Calculated properties

crystal & symmetry & theory & result \\
\hline
potassium strontium arsenide K3Sr2As3 & I4cm, no. 108 & r2SCAN+rVV10 & cell volume 1034 Å³; number of atoms in the cell 32 \\
Sr2Au4ZnIn3 & P-4m2 & r²SCAN & unit-cell volume (Z = 1) 243.2 Å³ \\
Ta2AlC MAX phase & P63/mmc, no. 194 & SCAN & conventional cell volume 112.6 Å³; number of formula units Z 2 \\
Al3CO2 & R-3m, no. 166 & r2SCAN+rVV10 & unit cell volume (hexagonal axes) 182.0 Å³; number of atoms in the cell 18 \\
Bi6TeSe5 & P3m1, no. 156 & optB88-vdW & unit cell volume (12 atoms) 389.5 Å³; volume per atom 32.46 Å³ \\
B20 CoGe & P213 & LDA & unit cell volume (8 atoms) 93.85 Å³ \\
Ti2CN & P-3m1, no. 164 & PET-MAD-S 1.6 (machine-learned potential) & unit cell volume 39.37 Å³; number of atoms in the cell 4 \\
magnesium zirconium vanadium sulfide Mg2ZrVS6 & R3, no. 146 & PET-OMat-S (machine-learned potential) & unit cell volume (hexagonal axes) 598.7 Å³; number of atoms in the cell 30 \\